Simulation summary

Compound; Symmetry; System; Theory; Result; experiment
10H-SiC; P3m1; P substitutional on C, site 1a at 0 0 0.68; HSE06; "trap level E_t − E_v (+/0) 2.84 eV; trap depth E_c − E_t (+/0) 0.07 eV"; "SiC (4H, P63mc): defect level below the conduction band = 93 meV (for P, donor, deeper of two levels); SiC (6H, P63mc): defect level below the conduction band = 130 meV, or 0.13 eV (for P, donor, cubic site)"
MgScAlHfO6; R3; -; PBEsol; atomic volume 10.7 A^3/atom; -
Ti2VMn; Fm-3m; (111) surface; r2SCAN; surface energy γ 2.10 J/m2; -
C10H12Cl4CoN2; P-1; -; HSE06; computed bandgap energy 3.65 eV; -